Calculated properties

CuAu3 (P2_1/m, No. 11) / HSE12s (remark: doubtful: it includes the strain energy of another functional's geometry) / energy relative to the Pmmn structure: -5.54 meV/atom